| crystal | symmetry | method | result |
|---|---|---|---|
| Rb₂Au₂ThSe₄ | C2/m, no. 12 | r2SCAN+rVV10 | distance to the convex hull 53 meV per atom; atomisation energy per atom 4.14 eV atom⁻¹; D_calc 7.28 g/cm³; ΔEf with SOC -1.192 eV atom⁻¹ |
| CaZnOSe | Pca2₁, no. 29 | DFT (r2SCAN) | distance to the convex hull 116 meV per atom; atomisation energy per atom 4.15 eV atom⁻¹; D_calc 4.20 g/cm³ |